Simulation summary

formula & symmetry & theory & result \\
\hline
CsKRbIrH$_6$ & F$\bar{4}$3m & DFT-LDA & cell volume V (40 atoms) 616.2 Å³ \\
HfPdZnSi$_2$ & I$\bar{4}$m2 & HSE06 hybrid DFT & unit cell volume (10 atoms) 153.4 Å³ \\
LiIn & Fd$\bar{3}$m & PET-OMat-S (machine-learned potential) & volume of the conventional unit cell 327.8 Å³; number of formula units Z 8 \\
MgSc$_2$HfO$_6$ & R3 & HSE06 hybrid DFT & conventional cell volume (hexagonal axes, Z = 3) 347.0 Å³ \\